GFN1-xTB (tight binding) predicts that In4AlP4Sb in Imm2, No. 44 has a conventional cell volume of 528.8 Å³ and a number of formula units Z of 2.

r2SCAN gives beta-tricalcium dinitride a conventional cell volume (hexagonal axes) of 547.4 Å³, a number of formula units Z of 6 and a volume per atom of 18.25 Å³.

r2SCAN+rVV10 predicts that Li3Ti3Ta2Co5Ge5 in C2, No. 5 has a conventional cell volume of 468.7 Å³ and a number of formula units Z of 2.

optPBE-vdW gives V3S5Se in P3m1, No. 156 a conventional cell volume (Z = 1) of 167.1 Å³ and a volume per atom of 18.57 Å³.

PBEsol gives NaH in Fm-3m a conventional cell volume of 110.0 Å³ and a number of atoms in the cell of 8.

vdW-DF2 predicts that WMoO6 in P4mm, No. 99 has a conventional cell volume of 120.7 Å³, a number of formula units Z of 1 and a volume per atom of 15.08 Å³.

r2SCAN+rVV10 predicts that Sr2HgPb in Fm-3m, No. 225 has a conventional cell volume of 519.5 Å³ and a number of atoms in the cell of 16.

r2SCAN gives YAlC in P4/nmm, No. 129 a conventional cell volume of 100.9 Å³ and a number of atoms in the cell of 6.

bond-order (force field) gives Cd4Te3Se in P-43m, No. 215 a conventional cell volume of 258.5 Å³ and a number of formula units Z of 1.

PBEsol gives Be2Zn4S2TeSe3 in C2 a conventional cell volume (24 atoms) of 485.1 Å³.

r2SCAN gives BaPt2Zn2 in I4/mmm, No. 139 a conventional cell volume (10 atoms) of 209.0 Å³ and a volume per atom of 20.90 Å³.

r2SCAN gives InGaAl2P2Sb2 in Cm, No. 8 a conventional cell volume (16 atoms) of 413.1 Å³.

r2SCAN gives CsCu2Cl2I in P21/m, No. 11 a conventional cell volume (Z = 2) of 348.4 Å³.

SevenNet-0 (machine-learned potential) gives La2ScInO6 in P21/c a conventional cell volume (Z = 2) of 280.2 Å³.

r2SCAN gives MgRhSn2 in Cmcm, No. 63 a conventional cell volume of 325.4 Å³ and a number of atoms in the cell of 16.

PBE gives IrSbS in Pmn21, No. 31 a conventional cell volume of 119.4 Å³ and a number of formula units Z of 2.